Calculated properties

[derived from DFT (r2SCAN)] Ag₂HgSiSe₄ (I4̄2m): band gap of the r2SCAN run from which G0W0 starts = 0.30 eV